Computed values

Task: estimate the r²SCAN+rVV10 with HSE06 band edges result for F on Te's site in Al2SiTe (I-42d) (in the growth that favours it most) (remark: further charges may be stable).
Answer: formation energy at the VBM for charge state +1 2.03 eV, formation energy at the VBM for charge state 0 3.11 eV and formation energy at the VBM for charge state -1 4.05 eV